Computed values

## ordered In0.5Al0.5Sb in I-42d, absolute temperature 600 K
r²SCAN+rVV10 results
frequency at which the normalised accumulated lattice thermal conductivity reaches 50%: 26 cm^-1
frequency at which the normalised accumulated lattice thermal conductivity reaches 90%: 72 cm^-1

## C14H20CuN10O8 in P-1
r²SCAN+rVV10 results
VBM offset between the two spin channels: 0.05 eV
conduction band edge splitting ΔE_c between spin channels: 1.87 eV

## Sr2Zn3InAl4 in P-4m2
r2SCAN results
real dielectric function ε_1(633 nm): 1.7
absorptive part ε_2 of the complex permittivity for 633 nm light: 27

## SrZn2Sb2 in P-3m1, holes
r²SCAN + SOC results
remark: The undoped crystal's own electrons and holes change the coefficient by 10 μV/K or more up to 10²⁰ per cm³ at 300 K, up to 10²⁰ at 600 K and up to 10²⁰ at 900 K, and the second set's often at heavier doping and lower temperature too. Those values, of which some even have their sign reversed, hang on the overlap, and on giving electrons and holes the same relaxation time. r2SCAN can close a real gap. HSE06 gives these bands a gap of 0.13 eV
maximum S²σ/τ at 300 K: 2.7 ×10¹⁰ W/(m K² s)
maximum S²σ/τ at 600 K: 8.1 ×10¹⁰ W/(m K² s)
maximum S²σ/τ at 900 K: 15 ×10¹⁰ W/(m K² s)

## Ca2CoTaO6 in P21/m
r²SCAN+U results
heat of formation: -2.85 eV/atom

## Ca2Co4B4ON in Cmmm, -1.2% axial strain in the [100] direction
CHGNet 0.3.0 (machine-learned potential) results
minimum optical phonon frequency ω_min at the Γ point (imaginary modes negative): -96.01 cm^-1

## Rb2Pu3O8(SeO3)2 in P-1
r2SCAN results
magnetization M: 0.29 Bohr magnetons per atom

## La4Zn3Al in R-3m
r2SCAN results
ρλ along the worst axis: 18.6 ×10⁻¹⁶ Ω m²